DFT results

## Bi1 I1 S1 [Pnma, No. 62]
DFT (r2SCAN) results
mean electron effective mass: 0.39 m_e

## Pb2HfZrO6 [I4mm]
DFT (r2SCAN) results
mean electron effective mass: 0.33 m_e

## half-Heusler TiNiSn [F-43m]
DFT (PBEsol) results
mean electron effective mass: 0.73 m_e
observed: electron mass 1.9 m_e (half-Heusler, polycrystal, 1.3e+19 carriers per cm³, 298 K, density-of-states, derived from Seebeck coefficient and carrier density, minor Ti6Sn5 and Sn phases, Seebeck and Hall)

## Li3AuS2 [P42/mcm]
r2SCAN+rVV10 results
mean electron effective mass: 0.46 m_e